Q: What does the RPA on a reaction (on r²SCAN's orbitals, with some energies from r²SCAN) give for alpha-LAH (space group P21/c) (remark: from its rivals)?
A: The mean energy to give off all its H2 by the RPA is 0.55 eV per molecule.